Computed values

We ran HSE06 on the rubidium tin antimonide RbSn<sub>3</sub>Sb<sub>3</sub> [Cmc2<sub>1</sub>, No. 36] and found that its mean atomic volume is 37.9 A^3/atom. We ran r²SCAN on Pd<sub>3</sub>CuAg<sub>2</sub> intermetallic [P-3m1, No. 164] and found that its mean atomic volume is 15.1 A^3/atom. When SnGe<sub>5</sub>Pb<sub>2</sub> [R3m, No. 160] is calculated with PBEsol, the mean atomic volume is 28.1 A^3/atom. When the niobium tungsten tantalum carbide Nb<sub>2</sub>WTaC<sub>4</sub> [Cm, No. 8] is calculated with r²SCAN, the mean atomic volume is 11.3 A^3/atom.